Formula & Symmetry & System & Functional & Remark & Computed band gap [eV] & measured \\
\hline
WV₂S₂Se₄ & Cm, No. 8 & on the lattice of WMo2S2Se4 & r2SCAN meta-GGA & - & 0.0 & - \\
HoNi₂B₂C & I4/mmm, No. 139 & - & r2SCAN meta-GGA & 4f levels left out & 0.0 & band gap 0 eV (a metal, no gap) \\
NbPtAl2 & P4/mmm & - & DFT-LDA & - & 0.0 & - \\
PtUSe4 & P2/m & - & r2SCAN+rVV10 & - & 0.0 & - \\
Mg₂CdZnSe₄ & Cm, No. 8 & - & HSE06 hybrid DFT & - & 2.6 & - \\
NaLiLa₂S₄ & Imma, No. 74 & - & HSE06 hybrid DFT & - & 3.2 & - \\
K₂PbBe₂F₈ & R-3m, No. 166 & - & r2SCAN meta-GGA & - & 6.1 & - \\
C₃H₁₀Cl₅Hg₂N & P-1, No. 2 & - & HSE06 hybrid DFT & - & 4.2 & - \\